Calculated properties

| compound | space group | functional | result |
|---|---|---|---|
| SrPd3Ge | Imma | r2SCAN | cell volume V (Z = 4) 415.6 Å³; volume per atom 20.78 Å³ |
| AgMo | Pmma | PET-OMAD-S (machine-learned potential) | cell volume V 63.09 Å³; number of formula units Z 2 |
| YLaBe3As4 | P-6m2 | WC | cell volume V (9 atoms) 201.0 Å³ |
| Al5Ti3 | Pmmm | EAM (force field) | cell volume V (Z = 1) 133.1 Å³ |
| LiNbO3-type nickel titanate | - | PBEsol | cell volume V (hexagonal axes) 293.4 Å³; number of atoms in the cell 30 |
| Al4Co3Ni | P4/mmm | vdW-DF3-opt1 | cell volume V 91.09 Å³; number of formula units Z 1 |
| HgCl | I4/mmm | r²SCAN+rVV10 | cell volume V 214.3 Å³; number of atoms in the cell 8 |
| InNi4Gd | F-43m | PBEsol | cell volume V 337.9 Å³; number of atoms in the cell 24; volume per atom 14.08 Å³ |